Ti3Pt3Ge2Si in #44 was studied in DFT (r2SCAN), where its longest distance from Pt to its first shell of neighbours equals 2.612 Å.